DFT results

| Compound | Space group | System | Theory | Remark | Result |
|---|---|---|---|---|---|
| low-temperature monoclinic BiPO4 | - | point defect Va(O), site 4e, (x, y, z) = (0.41, 0.2, 0.12), μ limit with the lowest defect E_form | r2SCAN with HSE06 band edges | further charges may be stable | energy of formation for net charge +2 with the electron chemical potential at the VBM -4.90 eV; energy of formation for net charge +1 with the electron chemical potential at the VBM -1.25 eV; energy of formation for net charge 0 with the electron chemical potential at the VBM 1.43 eV |
| F6 Hf1 Li2 | P-31m, no. 162 | point defect H(i), at the defect's most favorable μ limit | r2SCAN with HSE06 band edges | - | energy of formation for net charge +1 with the electron chemical potential at the VBM -3.82 eV; energy of formation for net charge -1 with the electron chemical potential at the VBM 9.54 eV |
| CsErZnSe3 | Cmcm | N on Se's site, site 4c at 0 0.95 0.25, in the growth that favours it most | r2SCAN+rVV10 with HSE06 band edges | further charges may be stable | energy of formation for net charge +1 with the electron chemical potential at the VBM 2.86 eV; energy of formation for net charge 0 with the electron chemical potential at the VBM 2.26 eV; energy of formation for net charge -1 with the electron chemical potential at the VBM 2.69 eV |
| Al2 Ge1 N4 Zn1 | I-42m, no. 121 | point defect Ga(Ge), μi fixed by the host's decomposition phases | r2SCAN with HSE06 band edges | further charges may be stable | energy of formation for net charge +1 with the electron chemical potential at the VBM 2.55 eV; energy of formation for net charge 0 with the electron chemical potential at the VBM 2.36 eV; energy of formation for net charge -1 with the electron chemical potential at the VBM 3.25 eV |
| HgCd2Te2Se | Cmc21 | Te vacancy, in the growth that favours it most | r2SCAN+rVV10 with HSE06 band edges | further charges may be stable | energy of formation for net charge +2 with the electron chemical potential at the VBM 0.68 eV; energy of formation for net charge 0 with the electron chemical potential at the VBM 1.56 eV |
| ordered Cd0.2Zn0.8S | P3m1, no. 156 | point defect Li(Zn), growth environment in which the defect forms most readily, lattice site 1b (1/3, 2/3, 0.1) | r2SCAN with HSE06 band edges | further charges may be stable | energy of formation for net charge +1 with the electron chemical potential at the VBM 1.27 eV; energy of formation for net charge 0 with the electron chemical potential at the VBM 0.89 eV; energy of formation for net charge -1 with the electron chemical potential at the VBM 1.06 eV |
| SrB2S4 | P21/c | Cl on S's site, site 4e at 0.27 0.01 0.86, in the growth that favours it most | r2SCAN with HSE06 band edges | further charges may be stable | energy of formation for net charge +1 with the electron chemical potential at the VBM -0.41 eV; energy of formation for net charge 0 with the electron chemical potential at the VBM 1.73 eV; energy of formation for net charge -1 with the electron chemical potential at the VBM 3.73 eV |
| C1 Cd1 N2 | R-3m, no. 166 | point defect S(N), μi fixed by the host's decomposition phases | r2SCAN with HSE06 band edges | - | energy of formation for net charge +1 with the electron chemical potential at the VBM 1.54 eV; energy of formation for net charge 0 with the electron chemical potential at the VBM 3.90 eV; energy of formation for net charge -1 with the electron chemical potential at the VBM 5.89 eV |
| SrMgSi | Pnma | Tm on Sr's site, in the growth that favours it most | r2SCAN with HSE06 band edges | - | energy of formation for net charge +1 with the electron chemical potential at the VBM 0.51 eV; energy of formation for net charge 0 with the electron chemical potential at the VBM 0.85 eV |
| Hg1 Na2 O2 | I4/mmm, no. 139 | point defect Cl(O), at the defect's most favorable μ limit | r2SCAN with HSE06 band edges | - | energy of formation for net charge +1 with the electron chemical potential at the VBM 0.42 eV; energy of formation for net charge 0 with the electron chemical potential at the VBM 2.30 eV; energy of formation for net charge -1 with the electron chemical potential at the VBM 4.71 eV |
| Ag1 La3 Se7 Si1 | P63, no. 173 | point defect Va(Ag), at the defect's most favorable μ limit | r2SCAN with HSE06 band edges | - | energy of formation for net charge 0 with the electron chemical potential at the VBM 0.48 eV; energy of formation for net charge -1 with the electron chemical potential at the VBM 1.05 eV |
| beta-PtO2 | Pnnm, no. 58 | point defect S(O), μi fixed by the host's decomposition phases | r2SCAN with HSE06 band edges | - | energy of formation for net charge +2 with the electron chemical potential at the VBM 4.12 eV; energy of formation for net charge +1 with the electron chemical potential at the VBM 3.78 eV; energy of formation for net charge 0 with the electron chemical potential at the VBM 3.67 eV |
| bixbyite In2O3 | Ia-3 | As on In's site, site 8a at 0 0 0, in the growth that favours it most | r2SCAN with HSE06 band edges | further charges may be stable | energy of formation for net charge +2 with the electron chemical potential at the VBM -3.92 eV |
| Na3OCl | Pm-3m | S on Cl's site, in the growth that favours it most | r2SCAN with HSE06 band edges | further charges may be stable | energy of formation for net charge 0 with the electron chemical potential at the VBM 0.98 eV; energy of formation for net charge -1 with the electron chemical potential at the VBM 2.33 eV |
| wollastonite-2M (CaSiO3) | - | point defect Cl(O), site 4e, (x, y, z) = (0.24, 0.63, 0.01), μ limit with the lowest defect E_form | r2SCAN with HSE06 band edges | - | energy of formation for net charge +1 with the electron chemical potential at the VBM -1.79 eV; energy of formation for net charge 0 with the electron chemical potential at the VBM 3.30 eV; energy of formation for net charge -1 with the electron chemical potential at the VBM 8.13 eV |
| Al2 Ca2 O5 | Ima2, no. 46 | point defect Ca(Al), Wyckoff position 4a at (0, 0, 0.49), chemical potentials most favourable to the defect | r2SCAN with HSE06 band edges | further charges may be stable | energy of formation for net charge 0 with the electron chemical potential at the VBM 2.58 eV; energy of formation for net charge -1 with the electron chemical potential at the VBM 3.74 eV |
| S2 Sn1 | Fd-3m, no. 227 | point defect Cl(S), at the defect's most favorable μ limit | r2SCAN with HSE06 band edges | - | energy of formation for net charge +1 with the electron chemical potential at the VBM -1.27 eV; energy of formation for net charge 0 with the electron chemical potential at the VBM 0.77 eV |
| feldspar-type SrGa2Si2O8 | - | point defect Li(Sr), at the defect's most favorable μ limit | r2SCAN with HSE06 band edges | further charges may be stable | energy of formation for net charge 0 with the electron chemical potential at the VBM 2.48 eV; energy of formation for net charge -1 with the electron chemical potential at the VBM 4.31 eV |
| O2 Sb2 Se3 Sr2 | C2/m, no. 12 | point defect F(Se), 4i site at (0.37, 0, 0.3), under the growth conditions most favorable for the defect | r2SCAN with HSE06 band edges | further charges may be stable; By its imaginary polar vibration the perfect crystal would distort at 0 K, and these numbers are for the undistorted form | energy of formation for net charge -1 with the electron chemical potential at the VBM 1.70 eV |
| ordered Mg0.125Zn0.875O | Cm, no. 8 | point defect Cl(O), Wyckoff position 2a at (0.28, 0, 0.67), chemical potentials most favourable to the defect | r2SCAN with HSE06 band edges | further charges may be stable | energy of formation for net charge +1 with the electron chemical potential at the VBM -1.73 eV |
| SrCuScSe2S | Cmcm | Sc vacancy, in the growth that favours it most | r2SCAN with HSE06 band edges | - | energy of formation for net charge -3 with the electron chemical potential at the VBM 3.54 eV |
| F1 Na5 O16 Pr4 Si4 | I-4, no. 82 | point defect Va(Si), at the defect's most favorable μ limit | r2SCAN with HSE06 band edges | - | energy of formation for net charge +4 with the electron chemical potential at the VBM 0.17 eV; energy of formation for net charge +3 with the electron chemical potential at the VBM -0.26 eV; energy of formation for net charge +2 with the electron chemical potential at the VBM 0.55 eV; energy of formation for net charge +1 with the electron chemical potential at the VBM 2.13 eV; energy of formation for net charge 0 with the electron chemical potential at the VBM 4.17 eV; energy of formation for net charge -1 with the electron chemical potential at the VBM 6.77 eV |
| Ca2 Ge1 | Fm-3m, no. 225 | point defect B(Ge), at the defect's most favorable μ limit | r2SCAN with HSE06 band edges | - | energy of formation for net charge +3 with the electron chemical potential at the VBM 2.51 eV; energy of formation for net charge +2 with the electron chemical potential at the VBM 2.39 eV; energy of formation for net charge +1 with the electron chemical potential at the VBM 1.58 eV; energy of formation for net charge 0 with the electron chemical potential at the VBM 2.04 eV; energy of formation for net charge -1 with the electron chemical potential at the VBM 2.97 eV |
| Hf1 O7 V2 | Pa-3, no. 205 | point defect Va(O), 24d site (0.06, 0.7, 0.41), growth conditions most favorable to the defect | r2SCAN with HSE06 band edges | further charges may be stable | energy of formation for net charge +2 with the electron chemical potential at the VBM -3.96 eV; energy of formation for net charge +1 with the electron chemical potential at the VBM -0.80 eV |
| CuNbO3 | P21/c | Cu vacancy, in the growth that favours it most | r2SCAN with HSE06 band edges | further charges may be stable | energy of formation for net charge -1 with the electron chemical potential at the VBM 0.70 eV |
| Li1 O2 Ta1 | P63/mmc, no. 194 | point defect N(O), at the defect's most favorable μ limit | r2SCAN with HSE06 band edges | further charges may be stable | energy of formation for net charge -1 with the electron chemical potential at the VBM 1.44 eV |
| Ag1 As1 O4 Zn1 | I-4, no. 82 | point defect H(i), μi fixed by the host's decomposition phases | r2SCAN with HSE06 band edges | further charges may be stable | energy of formation for net charge +1 with the electron chemical potential at the VBM -0.69 eV; energy of formation for net charge -1 with the electron chemical potential at the VBM 4.75 eV |
| B1 Ba1 F2 Ga1 O3 | P63/m, no. 176 | point defect Va(Ba), at the defect's most favorable μ limit | r2SCAN with HSE06 band edges | - | energy of formation for net charge +1 with the electron chemical potential at the VBM 4.78 eV; energy of formation for net charge -1 with the electron chemical potential at the VBM 6.25 eV; energy of formation for net charge -2 with the electron chemical potential at the VBM 8.31 eV |
| Ag2 O3 S1 | P21/c, no. 14 | point defect Cd(Ag), site 4e, (x, y, z) = (0.37, 0.11, 0.56), μ limit with the lowest defect E_form | r2SCAN with HSE06 band edges | - | energy of formation for net charge +1 with the electron chemical potential at the VBM 0.14 eV; energy of formation for net charge 0 with the electron chemical potential at the VBM 2.45 eV; energy of formation for net charge -1 with the electron chemical potential at the VBM 4.81 eV |
| Cu1 La1 S1 Te1 | P21/c, no. 14 | point defect Va(Te), at the defect's most favorable μ limit | r2SCAN with HSE06 band edges | further charges may be stable | energy of formation for net charge +2 with the electron chemical potential at the VBM 1.27 eV; energy of formation for net charge +1 with the electron chemical potential at the VBM 2.15 eV; energy of formation for net charge 0 with the electron chemical potential at the VBM 2.81 eV |
| F1 O2 Sb1 | Cc, no. 9 | point defect S(F), μi fixed by the host's decomposition phases | r2SCAN with HSE06 band edges | further charges may be stable | energy of formation for net charge +2 with the electron chemical potential at the VBM 2.69 eV; energy of formation for net charge +1 with the electron chemical potential at the VBM 3.99 eV; energy of formation for net charge 0 with the electron chemical potential at the VBM 6.65 eV; energy of formation for net charge -1 with the electron chemical potential at the VBM 9.59 eV |
| Ca2 Ge3 O8 | C2/m, no. 12 | point defect Ge(i), at the defect's most favorable μ limit | r2SCAN with HSE06 band edges | further charges may be stable | energy of formation for net charge +4 with the electron chemical potential at the VBM -7.61 eV; energy of formation for net charge +2 with the electron chemical potential at the VBM -1.83 eV; energy of formation for net charge +1 with the electron chemical potential at the VBM 1.65 eV; energy of formation for net charge 0 with the electron chemical potential at the VBM 5.94 eV; energy of formation for net charge -1 with the electron chemical potential at the VBM 10.09 eV; energy of formation for net charge -2 with the electron chemical potential at the VBM 14.38 eV |